Simulation summary

Within Boltzmann equation in r2SCAN, with Hg's mass set to 69.7, HgGa4As4Se (space group Cm, no. 8) (temperature: 300, grain: 20, mass of: Hg, mass: 69.7) is found to have a mean phonon thermal conductivity κph for 20 nm grains at 300 K from the Boltzmann transport equation with r2SCAN force constants and an altered mass for one atomic species of 2.07 W/(m·K).
Within Boltzmann equation in r2SCAN, with Ge's mass set to 28.1, GeSi3C4 (space group I-42m) (temperature: 300, grain: 20, mass of: Ge, mass: 28.1) is found to have a mean phonon thermal conductivity κph for 20 nm grains at 300 K from the Boltzmann transport equation with r2SCAN force constants and an altered mass for one atomic species of 29.90 W/(m·K).